K2Ag2ZrS4 in C222 / r2SCAN+rVV10 / E_above_hull: 49 meV atom⁻¹ / atomisation energy per atom: 4.10 eV per atom / mass density: 3.67 g/cm^3
Ba2CaAg2S4 (barium calcium silver sulfide) in C2/m / r2SCAN+rVV10 / E_above_hull: 29 meV atom⁻¹ / atomisation energy per atom: 4.47 eV per atom / mass density: 5.02 g/cm^3
KNa2YCl6 (potassium sodium yttrium chloride) in R3 / r2SCAN+rVV10 / E_above_hull: 27 meV atom⁻¹ / atomisation energy per atom: 3.94 eV per atom / mass density: 2.34 g/cm^3
Na3Fe2SbO6 in C2/m / r2SCAN+U / E_above_hull: 0.0 meV atom⁻¹ / mass density: 4.84 g/cm^3 / DFT+SOC formation energy: -1.786 eV per atom
HfTiIr2As2 (hafnium titanium iridium arsenide) in Pm / DFT-r2SCAN / E_above_hull: 9 meV atom⁻¹ / atomisation energy per atom: 6.15 eV per atom / mass density: 11.69 g/cm^3 / DFT+SOC formation energy: -0.967 eV per atom
NaCr2AmO8 (sodium chromium americium oxide) in I-4m2 / DFT-r2SCAN / E_above_hull: 0.0 meV atom⁻¹ / atomisation energy per atom: 5.02 eV per atom / mass density: 5.01 g/cm^3 / DFT+SOC formation energy: -2.284 eV per atom
Na2Ni2TeO6 in C2/m / r2SCAN+U / E_above_hull: 0.0 meV atom⁻¹ / mass density: 5.00 g/cm^3 / DFT+SOC formation energy: -1.543 eV per atom
SrCrF6 (strontium chromium fluoride) in Fm-3m / r2SCAN+U / E_above_hull: 43 meV atom⁻¹ / mass density: 2.77 g/cm^3
K4YNp3O12 (potassium yttrium neptunium oxide) in C2/m / r2SCAN+U / E_above_hull: 3 meV atom⁻¹ / mass density: 6.13 g/cm^3
Na2SnBr6 (sodium tin bromide) in P-31m / r2SCAN+rVV10 / E_above_hull: 8 meV atom⁻¹ / atomisation energy per atom: 2.84 eV per atom / mass density: 3.85 g/cm^3 / DFT+SOC formation energy: -1.214 eV per atom
Sr3GaN3 (strontium gallium nitride) in R3m / DFT-r2SCAN / E_above_hull: 112 meV atom⁻¹ / atomisation energy per atom: 3.92 eV per atom / mass density: 4.47 g/cm^3; vs experimental value: Sr3GaN3 (hexagonal, P63/m): density 4.616 g/cm³ (235 K, calculated from X-ray cell)
CH7N7O4 in P-1 / r2SCAN+rVV10 / E_above_hull: 482 meV atom⁻¹ / atomisation energy per atom: 3.84 eV per atom / mass density: 1.78 g/cm^3